According to r²SCAN, Na2Sr6Ni [Fm-3m] (remark: the crystal is unstable) has an exothermicity of the reaction with Mg(s) of 0.90 eV per Mg atom.